Computed values

formula & case & theory & lattice thermal conductivity along the most conductive direction at room temperature from the Boltzmann transport equation with PBEsol [W/m-K] & average κ$_L$ at room temperature without isotope scattering (PBEsol, phonon BTE) [W/m-K] & 4ph share of the total scattering rate of heat-carrying phonons in a PBEsol phonon BTE calculation at room temperature [%] & MFP above which phonons contribute half of κ$_L$ at room temperature from the Boltzmann transport equation with PBEsol [nm] & κ$_{lat}$ (a axis, 300 K, PBEsol BTE) [W/m-K] & BTE-calculated LTC parallel to the b axis at room temperature using the PBEsol functional [W/m-K] \\
\hline
margarosanite (Ca$_2$PbSi$_3$O$_9$) & temperature: 300 & DFT-PBEsol & 2.19 & 1.74 & 10.6 & 18.6 & 1.77 & 1.77 \\